DFT results

orthorhombic Ga6AlAsSb6 (#44), -1% uniaxial deformation along [100]
functional: PBEsol
remark: without LO-TO splitting
highest phonon wavenumber at q = 0 (without LO–TO splitting): 324 cm⁻¹

tetragonal BaCd2AgSi (#107)
functional: PET-OMAD-S (machine-learned potential)
remark: without LO-TO splitting
highest phonon wavenumber at q = 0 (without LO–TO splitting): 257 cm⁻¹

tetragonal ScCrPt4Ga2 (#123)
functional: r2SCAN + SOC
anisotropy constant K: 2.81 MJ/m³
magnetocrystalline energy: 2.1 meV per magnetic atom

AgBi2O4 (P4/ncc)
functional: r2SCAN
crystallographic density Dx: 8.29 g/cc
decomposition energy (negative if stable): 20 meV atom⁻¹
atomisation energy per atom: 3.64 eV atom⁻¹